At the r2SCAN+U and HSE06 level, rhombohedral BaFe2O(BO3)2 (space group R32) (remark: signs depend on the cell's orientation) shows a piezoelectric stress coefficient (e11) of 0.29 C/m² and a piezoelectric stress coefficient (e14) of -0.11 C/m².
According to r2SCAN+U and HSE06, tetragonal FeCrTeO6 (space group P42nm) (remark: signs depend on the cell's orientation) has a piezoelectric stress coefficient (e15) of 0.23 C/m², a piezoelectric stress coefficient (e31) of 0.25 C/m² and a piezoelectric stress coefficient (e33) of -0.27 C/m².
At the DFT-r2SCAN level, half-Heusler ErNiSb (space group F-43m) (remark: signs depend on the cell's orientation) shows a piezoelectric stress coefficient (e14) of 0.33 C/m².
At the DFT-r2SCAN level, ABW-type LiZnPO4·H2O (remark: signs depend on the cell's orientation) shows a piezoelectric stress coefficient (e15) of -0.08 C/m², a piezoelectric stress coefficient (e24) of -0.11 C/m², a piezoelectric stress coefficient (e31) of -0.09 C/m², a piezoelectric stress coefficient (e32) of 0.04 C/m² and a piezoelectric stress coefficient (e33) of 0.40 C/m².
According to DFT-r2SCAN, orthorhombic ordered Mg0.75Hg0.25S (space group Pmn21) (remark: signs depend on the cell's orientation) has a piezoelectric stress coefficient (e15) of 0.24 C/m², a piezoelectric stress coefficient (e24) of 0.23 C/m², a piezoelectric stress coefficient (e31) of 0.27 C/m², a piezoelectric stress coefficient (e32) of 0.27 C/m² and a piezoelectric stress coefficient (e33) of -0.50 C/m².
According to r2SCAN+U, NiP2O7 (space group P21) (remark: signs depend on the cell's orientation) has a piezoelectric stress coefficient (e14) of 0.01 C/m², a piezoelectric stress coefficient (e16) of 0.13 C/m², a piezoelectric stress coefficient (e21) of 0.01 C/m², a piezoelectric stress coefficient (e22) of -0.08 C/m², a piezoelectric stress coefficient (e23) of 0.48 C/m² and a piezoelectric stress coefficient (e25) of -0.11 C/m².
According to DFT-r2SCAN, orthorhombic Li3AlGeO5 (space group Pna21) (remark: signs depend on the cell's orientation) has a piezoelectric stress coefficient (e15) of -0.23 C/m², a piezoelectric stress coefficient (e24) of -0.27 C/m², a piezoelectric stress coefficient (e31) of -0.35 C/m², a piezoelectric stress coefficient (e32) of -0.37 C/m² and a piezoelectric stress coefficient (e33) of 1.05 C/m².
At the r2SCAN and PBEsol+U level, ZrV2Se4 (space group Cm) (remark: signs depend on the cell's orientation) shows a piezoelectric stress coefficient (e11) of 0.03 C/m², a piezoelectric stress coefficient (e12) of -0.16 C/m², a piezoelectric stress coefficient (e13) of 0.01 C/m², a piezoelectric stress coefficient (e15) of -0.17 C/m², a piezoelectric stress coefficient (e24) of -0.02 C/m² and a piezoelectric stress coefficient (e26) of 0.09 C/m².
According to r2SCAN+rVV10 and r2SCAN, La3Au3Bi4 (space group I-43d) (remark: signs depend on the cell's orientation) has a piezoelectric stress coefficient (e14) of -0.39 C/m².
According to DFT-r2SCAN, cubic Cd4Be3Si3O12Se (space group P-43n) (remark: signs depend on the cell's orientation) has a piezoelectric stress coefficient (e14) of 0.19 C/m².